Calculated properties

Calculations on valence-band holes in BaGaTaO5 (C2/c) with r2SCAN + SOC yield a Seebeck coefficient α for a doping density of 1e+18/cm³ at 900 K of 832 uV/K, a Seebeck coefficient α for a doping density of 1e+19/cm³ at 900 K of 634 uV/K, a Seebeck coefficient α for a doping density of 1e+20/cm³ at 900 K of 436 uV/K and a Seebeck coefficient α for a doping density of 1e+21/cm³ at 900 K of 241 uV/K.

Calculations on valence-band holes in Cu2CdSiSe4 (I-42m) with HSE06 + SOC yield a Seebeck coefficient α for a doping density of 1e+18/cm³ at 900 K of 720 uV/K, a Seebeck coefficient α for a doping density of 1e+19/cm³ at 900 K of 522 uV/K, a Seebeck coefficient α for a doping density of 1e+20/cm³ at 900 K of 330 uV/K and a Seebeck coefficient α for a doping density of 1e+21/cm³ at 900 K of 166 uV/K.

Calculations on valence-band holes in As2Te5 (C2/m) with HSE06 + SOC yield a Seebeck coefficient α for a doping density of 1e+18/cm³ at 900 K of -14 uV/K, a Seebeck coefficient α for a doping density of 1e+19/cm³ at 900 K of -6 uV/K, a Seebeck coefficient α for a doping density of 1e+20/cm³ at 900 K of 62 uV/K and a Seebeck coefficient α for a doping density of 1e+21/cm³ at 900 K of 77 uV/K.

With HSE06 + SOC, we obtain for valence-band holes in La2SiO4(CO3) (P-1) a Seebeck coefficient α for a doping density of 1e+18/cm³ at 900 K of 758 uV/K, a Seebeck coefficient α for a doping density of 1e+19/cm³ at 900 K of 560 uV/K, a Seebeck coefficient α for a doping density of 1e+20/cm³ at 900 K of 362 uV/K and a Seebeck coefficient α for a doping density of 1e+21/cm³ at 900 K of 169 uV/K.

With r2SCAN + SOC, we obtain for n-type carriers in Na(H3PO4)(HSO4) (P2_1) a Seebeck coefficient α for a doping density of 1e+18/cm³ at 900 K of -555 uV/K, a Seebeck coefficient α for a doping density of 1e+19/cm³ at 900 K of -358 uV/K and a Seebeck coefficient α for a doping density of 1e+20/cm³ at 900 K of -172 uV/K.

With r2SCAN + SOC, we obtain for valence-band holes in BaSr2Te3 (P-3m1) a Seebeck coefficient α for a doping density of 1e+18/cm³ at 900 K of 616 uV/K, a Seebeck coefficient α for a doping density of 1e+19/cm³ at 900 K of 418 uV/K, a Seebeck coefficient α for a doping density of 1e+20/cm³ at 900 K of 227 uV/K and a Seebeck coefficient α for a doping density of 1e+21/cm³ at 900 K of 80 uV/K.

With HSE06 + SOC, we obtain for n-type carriers in sillenite-type Bi12GeO20 a Seebeck coefficient α for a doping density of 1e+18/cm³ at 900 K of -678 uV/K, a Seebeck coefficient α for a doping density of 1e+19/cm³ at 900 K of -480 uV/K, a Seebeck coefficient α for a doping density of 1e+20/cm³ at 900 K of -284 uV/K and a Seebeck coefficient α for a doping density of 1e+21/cm³ at 900 K of -104 uV/K.

Calculations on n-type carriers in Cu2ZrTe2Se (C2/m) with HSE06 + SOC yield a Seebeck coefficient α for a doping density of 1e+19/cm³ at 900 K of -370 uV/K, a Seebeck coefficient α for a doping density of 1e+20/cm³ at 900 K of -243 uV/K and a Seebeck coefficient α for a doping density of 1e+21/cm³ at 900 K of -75 uV/K.

With r2SCAN + SOC, we obtain for valence-band holes in Pt3In2 (P6_3/mmc) (remark: The undoped crystal's own electrons and holes change the coefficient by 10 μV/K or more up to 10²¹ per cm³ at 300 K, up to 10²¹ at 600 K and up to 10²¹ at 900 K, and the second set's often at heavier doping and lower temperature too. Those values, of which some even have their sign reversed, hang on the overlap, and on giving electrons and holes the same relaxation time) a Seebeck coefficient α for a doping density of 1e+18/cm³ at 900 K of -8 uV/K, a Seebeck coefficient α for a doping density of 1e+19/cm³ at 900 K of -8 uV/K, a Seebeck coefficient α for a doping density of 1e+20/cm³ at 900 K of -6 uV/K and a Seebeck coefficient α for a doping density of 1e+21/cm³ at 900 K of 9 uV/K.

Calculations on n-type carriers in MgAgAs-type ErAuSn with r2SCAN + SOC (remark: The undoped crystal's own electrons and holes change the coefficient by 10 μV/K or more up to 10²⁰ per cm³ at 300 K, up to 10²⁰ at 600 K and up to 10²⁰ at 900 K, and the second set's often at heavier doping and lower temperature too. Those values hang on the overlap, and on giving electrons and holes the same relaxation time. r2SCAN can close a real gap. In the DFT code and without spin-orbit coupling, HSE06 gives these bands a gap of 0.20 eV) yield a Seebeck coefficient α for a doping density of 1e+18/cm³ at 900 K of -42 uV/K, a Seebeck coefficient α for a doping density of 1e+19/cm³ at 900 K of -47 uV/K, a Seebeck coefficient α for a doping density of 1e+20/cm³ at 900 K of -88 uV/K and a Seebeck coefficient α for a doping density of 1e+21/cm³ at 900 K of -94 uV/K.

With r2SCAN + SOC, we obtain for n-type carriers in CuNbF6 (Fm-3m) (remark: The undoped crystal's own electrons and holes change the coefficient by 10 μV/K or more up to 10²⁰ per cm³ at 600 K and up to 10²¹ at 900 K, and the second set's often at heavier doping and lower temperature too. Those values, of which some even have their sign reversed, hang on the gap, and on giving electrons and holes the same relaxation time. r2SCAN usually makes a gap too narrow. HSE06 gives these bands a gap of 1.89 eV; The electrons are so heavy that they may hop rather than move in bands, which the calculation assumes) a Seebeck coefficient α for a doping density of 1e+18/cm³ at 900 K of 299 uV/K, a Seebeck coefficient α for a doping density of 1e+19/cm³ at 900 K of 294 uV/K, a Seebeck coefficient α for a doping density of 1e+20/cm³ at 900 K of 229 uV/K and a Seebeck coefficient α for a doping density of 1e+21/cm³ at 900 K of -197 uV/K.

Calculations on valence-band holes in hexagonal YGaO3 (P6_3cm) with r2SCAN + SOC yield a Seebeck coefficient α for a doping density of 1e+18/cm³ at 900 K of 892 uV/K, a Seebeck coefficient α for a doping density of 1e+19/cm³ at 900 K of 693 uV/K, a Seebeck coefficient α for a doping density of 1e+20/cm³ at 900 K of 495 uV/K and a Seebeck coefficient α for a doping density of 1e+21/cm³ at 900 K of 296 uV/K.

With r2SCAN + SOC, we obtain for holes in Ba2Sc2O5 (P4/mmm) a Seebeck coefficient α for a doping density of 1e+18/cm³ at 900 K of 766 uV/K, a Seebeck coefficient α for a doping density of 1e+19/cm³ at 900 K of 568 uV/K, a Seebeck coefficient α for a doping density of 1e+20/cm³ at 900 K of 371 uV/K and a Seebeck coefficient α for a doping density of 1e+21/cm³ at 900 K of 188 uV/K.

With HSE06 + SOC, we obtain for n-type carriers in Na2SnTeO6 (P2_1/c) a Seebeck coefficient α for a doping density of 1e+18/cm³ at 900 K of -531 uV/K, a Seebeck coefficient α for a doping density of 1e+19/cm³ at 900 K of -334 uV/K and a Seebeck coefficient α for a doping density of 1e+20/cm³ at 900 K of -153 uV/K.

With r2SCAN + SOC, we obtain for holes in Ag2HgGeSeS3 (Cm) (remark: The undoped crystal's own electrons and holes change the coefficient by 10 μV/K or more up to 10¹⁹ per cm³ at 600 K and up to 10²⁰ at 900 K, and the second set's often at heavier doping and lower temperature too. Those values, of which some even have their sign reversed, hang on the gap, and on giving electrons and holes the same relaxation time. r2SCAN usually makes a gap too narrow. HSE06 gives these bands a gap of 1.04 eV) a Seebeck coefficient α for a doping density of 1e+18/cm³ at 900 K of -150 uV/K, a Seebeck coefficient α for a doping density of 1e+19/cm³ at 900 K of 85 uV/K, a Seebeck coefficient α for a doping density of 1e+20/cm³ at 900 K of 353 uV/K and a Seebeck coefficient α for a doping density of 1e+21/cm³ at 900 K of 175 uV/K.

With r2SCAN + SOC, we obtain for n-type carriers in IrAl3 (P6_3/mmc) (remark: The undoped crystal's own electrons and holes change the coefficient by 10 μV/K or more up to 10²¹ per cm³ at 300 K, up to 10²¹ at 600 K and up to 10²¹ at 900 K, and the second set's often at heavier doping and lower temperature too. Those values hang on the overlap, and on giving electrons and holes the same relaxation time. HSE06 gives these bands no gap) a Seebeck coefficient α for a doping density of 1e+18/cm³ at 900 K of -7 uV/K, a Seebeck coefficient α for a doping density of 1e+19/cm³ at 900 K of -7 uV/K, a Seebeck coefficient α for a doping density of 1e+20/cm³ at 900 K of -7 uV/K and a Seebeck coefficient α for a doping density of 1e+21/cm³ at 900 K of -7 uV/K.

With HSE06 + SOC, we obtain for valence-band holes in MgHg4Se5 (I-4m2) a Seebeck coefficient α for a doping density of 1e+18/cm³ at 900 K of -148 uV/K, a Seebeck coefficient α for a doping density of 1e+19/cm³ at 900 K of 191 uV/K, a Seebeck coefficient α for a doping density of 1e+20/cm³ at 900 K of 256 uV/K and a Seebeck coefficient α for a doping density of 1e+21/cm³ at 900 K of 110 uV/K.

With HSE06 + SOC, we obtain for valence-band holes in NbRhSi (Pnma) a Seebeck coefficient α for a doping density of 1e+18/cm³ at 900 K of 8 uV/K, a Seebeck coefficient α for a doping density of 1e+19/cm³ at 900 K of 8 uV/K, a Seebeck coefficient α for a doping density of 1e+20/cm³ at 900 K of 9 uV/K and a Seebeck coefficient α for a doping density of 1e+21/cm³ at 900 K of 20 uV/K.

With r2SCAN + SOC, we obtain for valence-band holes in Ga2S3 (Imm2) a Seebeck coefficient α for a doping density of 1e+18/cm³ at 900 K of 722 uV/K, a Seebeck coefficient α for a doping density of 1e+19/cm³ at 900 K of 524 uV/K, a Seebeck coefficient α for a doping density of 1e+20/cm³ at 900 K of 327 uV/K and a Seebeck coefficient α for a doping density of 1e+21/cm³ at 900 K of 139 uV/K.

Calculations on valence-band holes in clausthalite (PbSe) with HSE06 + SOC yield a Seebeck coefficient α for a doping density of 1e+18/cm³ at 900 K of 15 uV/K, a Seebeck coefficient α for a doping density of 1e+19/cm³ at 900 K of 153 uV/K, a Seebeck coefficient α for a doping density of 1e+20/cm³ at 900 K of 187 uV/K and a Seebeck coefficient α for a doping density of 1e+21/cm³ at 900 K of 118 uV/K.

With HSE06 + SOC, we obtain for n-type carriers in Ca2SnO4 (Cmce) a Seebeck coefficient α for a doping density of 1e+18/cm³ at 900 K of -525 uV/K, a Seebeck coefficient α for a doping density of 1e+19/cm³ at 900 K of -329 uV/K and a Seebeck coefficient α for a doping density of 1e+20/cm³ at 900 K of -149 uV/K.

With r2SCAN + SOC, we obtain for valence-band holes in Sb2TeS2 (R-3m) (remark: The undoped crystal's own electrons and holes change the coefficient by 10 μV/K or more up to 10¹⁸ per cm³ at 600 K and up to 10¹⁹ at 900 K, and the second set's often at heavier doping and lower temperature too. Those values, of which some even have their sign reversed, hang on the gap, and on giving electrons and holes the same relaxation time. r2SCAN usually makes a gap too narrow. HSE06 gives these bands a gap of 1.08 eV) a Seebeck coefficient α for a doping density of 1e+18/cm³ at 900 K of -1 uV/K, a Seebeck coefficient α for a doping density of 1e+19/cm³ at 900 K of 498 uV/K, a Seebeck coefficient α for a doping density of 1e+20/cm³ at 900 K of 377 uV/K and a Seebeck coefficient α for a doping density of 1e+21/cm³ at 900 K of 192 uV/K.

With r2SCAN + SOC, we obtain for n-type carriers in Ba4Hf3S10 (I4/mmm) (remark: The undoped crystal's own electrons and holes change the coefficient by 10 μV/K or more up to 10¹⁸ per cm³ at 900 K, and the second set's often at heavier doping and lower temperature too. Those values hang on the gap, and on giving electrons and holes the same relaxation time. r2SCAN usually makes a gap too narrow. HSE06 gives these bands a gap of 1.43 eV) a Seebeck coefficient α for a doping density of 1e+18/cm³ at 900 K of -502 uV/K, a Seebeck coefficient α for a doping density of 1e+19/cm³ at 900 K of -348 uV/K and a Seebeck coefficient α for a doping density of 1e+20/cm³ at 900 K of -160 uV/K.

Calculations on holes in wolframite-type GaTaO4 (P2/c) with r2SCAN + SOC yield a Seebeck coefficient α for a doping density of 1e+18/cm³ at 900 K of 883 uV/K, a Seebeck coefficient α for a doping density of 1e+19/cm³ at 900 K of 685 uV/K, a Seebeck coefficient α for a doping density of 1e+20/cm³ at 900 K of 487 uV/K and a Seebeck coefficient α for a doping density of 1e+21/cm³ at 900 K of 289 uV/K.

With r2SCAN + SOC, we obtain for holes in BaSrMgSb2 (Cmc21) (remark: The undoped crystal's own electrons and holes change the coefficient by 10 μV/K or more up to 10¹⁸ per cm³ at 900 K, and the second set's often at heavier doping and lower temperature too. Those values hang on the gap, and on giving electrons and holes the same relaxation time. r2SCAN usually makes a gap too narrow. HSE06 gives these bands a gap of 0.86 eV) a Seebeck coefficient α for a doping density of 1e+18/cm³ at 900 K of 307 uV/K, a Seebeck coefficient α for a doping density of 1e+19/cm³ at 900 K of 385 uV/K, a Seebeck coefficient α for a doping density of 1e+20/cm³ at 900 K of 210 uV/K and a Seebeck coefficient α for a doping density of 1e+21/cm³ at 900 K of 72 uV/K.

Calculations on valence-band holes in Ba2InAsS5 (Cmc2_1) with r2SCAN + SOC yield a Seebeck coefficient α for a doping density of 1e+18/cm³ at 900 K of 695 uV/K, a Seebeck coefficient α for a doping density of 1e+19/cm³ at 900 K of 498 uV/K, a Seebeck coefficient α for a doping density of 1e+20/cm³ at 900 K of 300 uV/K and a Seebeck coefficient α for a doping density of 1e+21/cm³ at 900 K of 106 uV/K.

With HSE06 + SOC, we obtain for n-type carriers in Ba2SrO3 (Fddd) a Seebeck coefficient α for a doping density of 1e+18/cm³ at 900 K of -654 uV/K, a Seebeck coefficient α for a doping density of 1e+19/cm³ at 900 K of -456 uV/K, a Seebeck coefficient α for a doping density of 1e+20/cm³ at 900 K of -261 uV/K and a Seebeck coefficient α for a doping density of 1e+21/cm³ at 900 K of -90 uV/K.

Calculations on valence-band holes in ThB2O5 (C2/c) with r2SCAN + SOC yield a Seebeck coefficient α for a doping density of 1e+18/cm³ at 900 K of 797 uV/K, a Seebeck coefficient α for a doping density of 1e+19/cm³ at 900 K of 599 uV/K, a Seebeck coefficient α for a doping density of 1e+20/cm³ at 900 K of 400 uV/K and a Seebeck coefficient α for a doping density of 1e+21/cm³ at 900 K of 200 uV/K.

With r2SCAN + SOC, we obtain for n-type carriers in SrCaHf2O6 (Imm2) a Seebeck coefficient α for a doping density of 1e+18/cm³ at 900 K of -620 uV/K, a Seebeck coefficient α for a doping density of 1e+19/cm³ at 900 K of -422 uV/K, a Seebeck coefficient α for a doping density of 1e+20/cm³ at 900 K of -234 uV/K and a Seebeck coefficient α for a doping density of 1e+21/cm³ at 900 K of -108 uV/K.

Calculations on n-type carriers in MgCdSeS (P3m1) with r2SCAN + SOC yield a Seebeck coefficient α for a doping density of 1e+18/cm³ at 900 K of -426 uV/K, a Seebeck coefficient α for a doping density of 1e+19/cm³ at 900 K of -234 uV/K and a Seebeck coefficient α for a doping density of 1e+20/cm³ at 900 K of -86 uV/K.

Calculations on valence-band holes in Ba3SrSn2O6 (P-3m1) with r2SCAN + SOC yield a Seebeck coefficient α for a doping density of 1e+18/cm³ at 900 K of 672 uV/K, a Seebeck coefficient α for a doping density of 1e+19/cm³ at 900 K of 474 uV/K, a Seebeck coefficient α for a doping density of 1e+20/cm³ at 900 K of 282 uV/K and a Seebeck coefficient α for a doping density of 1e+21/cm³ at 900 K of 122 uV/K.

Calculations on valence-band holes in Tl3TaSe4 (I-43m) with HSE06 + SOC yield a Seebeck coefficient α for a doping density of 1e+18/cm³ at 900 K of 778 uV/K, a Seebeck coefficient α for a doping density of 1e+19/cm³ at 900 K of 580 uV/K, a Seebeck coefficient α for a doping density of 1e+20/cm³ at 900 K of 382 uV/K and a Seebeck coefficient α for a doping density of 1e+21/cm³ at 900 K of 188 uV/K.